Computed values

## C14 Laves phase Co<sub>2</sub>Nb
r2SCAN meta-GGA results
energy above the hull (EAH): 17 meV/atom
cohesive energy (E<sub>coh</sub>): 5.36 eV/atom
DOS at E<sub>F</sub>: 1.17 per eV per atom
γ<sub>bare</sub>: 8.31 mJ/(mol K²)
mass density: 8.91 g/cm3
experiment: Co2Nb (MgCu2 type, Fd-3m): Sommerfeld coefficient 18.9 mJ/(mol K²)

## NbVAl2 (I4/mmm)
r2SCAN meta-GGA results
energy above the hull (EAH): 99 meV/atom
cohesive energy (E<sub>coh</sub>): 4.88 eV/atom
DOS at E<sub>F</sub>: 0.45 per eV per atom
γ<sub>bare</sub>: 4.24 mJ/(mol K²)
mass density: 5.30 g/cm3

## Mn<sub>2</sub>CrB<sub>6</sub> (Immm)
r2SCAN meta-GGA results
energy above the hull (EAH): 131 meV/atom
cohesive energy (E<sub>coh</sub>): 5.46 eV/atom
DOS at E<sub>F</sub>: 0.11 per eV per atom
γ<sub>bare</sub>: 2.25 mJ/(mol K²)
mass density: 5.70 g/cm3

## Zr3Cu2 (P4/mmm)
r2SCAN meta-GGA results
energy above the hull (EAH): 49 meV/atom
cohesive energy (E<sub>coh</sub>): 5.07 eV/atom
DOS at E<sub>F</sub>: 0.64 per eV per atom
γ<sub>bare</sub>: 7.55 mJ/(mol K²)
mass density: 7.18 g/cm3

## GaCuLa<sub>6</sub> (I4/mmm)
r2SCAN meta-GGA results
energy above the hull (EAH): 49 meV/atom
cohesive energy (E<sub>coh</sub>): 3.97 eV/atom
DOS at E<sub>F</sub>: 1.03 per eV per atom
γ<sub>bare</sub>: 19.44 mJ/(mol K²)
mass density: 6.34 g/cm3

## VRh3Zn2 (P4/mmm)
r2SCAN meta-GGA results
energy above the hull (EAH): 38 meV/atom
cohesive energy (E<sub>coh</sub>): 4.48 eV/atom
DOS at E<sub>F</sub>: 0.42 per eV per atom
γ<sub>bare</sub>: 6.00 mJ/(mol K²)
mass density: 10.12 g/cm3

## Ni<sub>4</sub>SrSi<sub>2</sub> (I4/mcm)
r2SCAN meta-GGA results
energy above the hull (EAH): 103 meV/atom
cohesive energy (E<sub>coh</sub>): 4.67 eV/atom
DOS at E<sub>F</sub>: 0.55 per eV per atom
γ<sub>bare</sub>: 9.10 mJ/(mol K²)
mass density: 6.43 g/cm3

## Ag2AuAsTe4 (P2/m)
r2SCAN+rVV10 results
energy above the hull (EAH): 39 meV/atom
cohesive energy (E<sub>coh</sub>): 2.93 eV/atom
DOS at E<sub>F</sub>: 0.24 per eV per atom
γ<sub>bare</sub>: 4.48 mJ/(mol K²)
mass density: 8.22 g/cm3
DFT+SOC formation energy: -0.023 eV/atom

## La2Ir4AuSn3 (P-4m2)
r2SCAN meta-GGA results
energy above the hull (EAH): 77 meV/atom
cohesive energy (E<sub>coh</sub>): 5.53 eV/atom
DOS at E<sub>F</sub>: 0.52 per eV per atom
γ<sub>bare</sub>: 12.3 mJ/(mol K²)
mass density: 12.31 g/cm3
DFT+SOC formation energy: -0.565 eV/atom

## PuNdSbI<sub>2</sub> (P3m1)
r2SCAN+rVV10 results
remark: 4f levels left out
energy above the hull (EAH): 3 meV/atom
DOS at E<sub>F</sub>: 0.50 per eV per atom
γ<sub>bare</sub>: 5.90 mJ/(mol K²)
mass density: 6.87 g/cm3
total magnetization excluding 4f moments: 5.68 μB per formula unit

## OsRhLi<sub>2</sub>O<sub>6</sub> (R3)
r2SCAN meta-GGA results
energy above the hull (EAH): 31 meV/atom
cohesive energy (E<sub>coh</sub>): 4.79 eV/atom
DOS at E<sub>F</sub>: 0.30 per eV per atom
γ<sub>bare</sub>: 7.0 mJ/(mol K²)
mass density: 6.95 g/cm3
DFT+SOC formation energy: -1.418 eV/atom

## ordered Sc<sub>2</sub>Mg<sub>0.5</sub>Zn<sub>0.5</sub>Ga (R-3m)
r2SCAN meta-GGA results
energy above the hull (EAH): 27 meV/atom
cohesive energy (E<sub>coh</sub>): 3.60 eV/atom
DOS at E<sub>F</sub>: 0.65 per eV per atom
γ<sub>bare</sub>: 6.12 mJ/(mol K²)
mass density: 4.40 g/cm3

## La3N (P63/mcm)
r2SCAN+rVV10 results
energy above the hull (EAH): 75 meV/atom
cohesive energy (E<sub>coh</sub>): 5.11 eV/atom
DOS at E<sub>F</sub>: 0.71 per eV per atom
γ<sub>bare</sub>: 6.64 mJ/(mol K²)
mass density: 5.98 g/cm3

## CaY3Rh4 (P4/mmm)
r2SCAN meta-GGA results
energy above the hull (EAH): 5 meV/atom
cohesive energy (E<sub>coh</sub>): 5.28 eV/atom
DOS at E<sub>F</sub>: 0.38 per eV per atom
γ<sub>bare</sub>: 7.20 mJ/(mol K²)
mass density: 7.54 g/cm3

## In<sub>3</sub>Pd<sub>4</sub>La (R-3m)
r2SCAN meta-GGA results
energy above the hull (EAH): 64 meV/atom
cohesive energy (E<sub>coh</sub>): 4.12 eV/atom
DOS at E<sub>F</sub>: 0.47 per eV per atom
γ<sub>bare</sub>: 8.88 mJ/(mol K²)
mass density: 9.36 g/cm3

## Ge₄Ir₃MnY₂ (P4̄m2)
r2SCAN meta-GGA results
energy above the hull (EAH): 43 meV/atom
cohesive energy (E<sub>coh</sub>): 5.60 eV/atom
DOS at E<sub>F</sub>: 0.51 per eV per atom
γ<sub>bare</sub>: 12.1 mJ/(mol K²)
mass density: 10.22 g/cm3
DFT+SOC formation energy: -0.755 eV/atom